Compound, Space group, Method, Result
FeCo3Ni8, P-31m, MACE-MPA-0 (machine-learned potential), unit cell volume 132.6 Å³; number of atoms in the cell 12
Hf2IrPtCu2Al2, P-4m2, PET-OMat-S (machine-learned potential), unit cell volume (8 atoms) 125.5 Å³
HgAlSbTe, "R3m, no. 160", r2SCAN+rVV10, "unit cell volume (hexagonal axes, Z = 3) 379.3 Å³; volume per atom 31.61 Å³"
Pt3O4, Pm-3n, DFT (PBEsol), unit cell volume (Z = 2) 173.5 Å³; volume per atom 12.39 Å³
Ti₆SiC₄, "Cmcm, no. 63", DFT (r2SCAN), unit cell volume (Z = 4) 518.3 Å³; volume per atom 11.78 Å³
YScIr₂, "Fm3̄m, no. 225", DFT (r2SCAN), unit cell volume (16 atoms) 292.5 Å³; volume per atom 18.28 Å³
Ag₄In₇Sn, "P4̄3m, no. 215", MACE-MPA-0 (machine-learned potential), unit cell volume (Z = 1) 305.0 Å³
BaSrCuO₂Se, "I4/mmm, no. 139", PET-MAD-S 1.6 (machine-learned potential), unit cell volume (Z = 4) 453.7 Å³; volume per atom 18.90 Å³
RhTaO₄, "I4₁md, no. 109", DFT (PBEsol), unit cell volume (Z = 4) 266.1 Å³
Ba₂Cd, "C2/m, no. 12", DFT (PBEsol), unit cell volume 261.1 Å³; number of atoms in the cell 6
Mg3Cu3Sb4, P-43m, DFT-LDA, unit cell volume 236.4 Å³; number of atoms in the cell 10; volume per atom 23.64 Å³
Y₃GaOS, "P2₁/m, no. 11", DFT (r2SCAN), unit cell volume 275.0 Å³; number of formula units Z 2
YOH, "Fddd, no. 70", DFT (PBE), unit cell volume (48 atoms) 683.0 Å³
Sr₄AgAuO₄F₂, "C2/m, no. 12", SevenNet-l3i5 (machine-learned potential), unit cell volume 475.1 Å³; number of atoms in the cell 24
ordered In₀.₅Sc₀.₂₅Al₀.₂₅N, "I4̄2m, no. 121", PET-MAD-S 1.6 (machine-learned potential), unit cell volume 222.4 Å³; number of atoms in the cell 16; volume per atom 13.90 Å³
Y₇IrBr₁₂, "R3̄, no. 148", r2SCAN+rVV10, unit cell volume (hexagonal axes) 1867 Å³; number of formula units Z 3; volume per atom 31.12 Å³
YF3, Pmmn, DFT (r2SCAN), unit cell volume (Z = 2) 92.73 Å³
NbMoO₄, "Cm, no. 8", PBE+D3(BJ), unit cell volume 141.5 Å³; number of formula units Z 2
Sc6Se5, C2/m, hybrid DFT (HSE06), unit cell volume (22 atoms) 461.9 Å³
NbVW2, Fm-3m, MACE-MPA-0 (machine-learned potential), unit cell volume (Z = 4) 254.6 Å³; volume per atom 15.91 Å³
ordered Mg₀.₅Zn₀.₅O, "R3m, no. 160", r2SCAN+D3(BJ)-ATM, unit cell volume (hexagonal axes) 140.6 Å³; number of atoms in the cell 12
Mo₅Cr₂, "Fmmm, no. 69", DFT (PBEsol), unit cell volume (28 atoms) 399.4 Å³; volume per atom 14.26 Å³
LaZnSi, P-6m2, HISS, unit cell volume 67.80 Å³; number of atoms in the cell 3
InAlAsSb, "Pm, no. 6", DFT (PBEsol), unit cell volume 228.5 Å³; number of formula units Z 2; volume per atom 28.56 Å³
antiperovskite Sc₃InB, "Pm3̄m, no. 221", rev-vdW-DF2, unit cell volume 101.0 Å³; number of formula units Z 1
Sr₂Ni, "Pnma, no. 62", DFT (r2SCAN), unit cell volume (12 atoms) 447.7 Å³
ZnGe₂SiO₅, "P3m1, no. 156", rVV10, unit cell volume (Z = 1) 119.9 Å³; volume per atom 13.32 Å³
tetragonal K2SnBr6, P4/mnc, MACE-MPA-0 (machine-learned potential), unit cell volume 653.6 Å³; number of formula units Z 2
In₃N₂As, "I4̄m2, no. 119", DFT (r2SCAN), unit cell volume (Z = 2) 230.6 Å³
Y₄Ni₂InSi₄, "C2/m, no. 12", r2SCAN+rVV10, unit cell volume 415.8 Å³; number of formula units Z 2; volume per atom 18.90 Å³
Nd₂TiN₂S₂, "I4/mmm, no. 139", DFT (r2SCAN), unit cell volume (Z = 2) 237.2 Å³; volume per atom 16.94 Å³
ScIBr₂, "C2/m, no. 12", r2SCAN+rVV10, unit cell volume (16 atoms) 530.6 Å³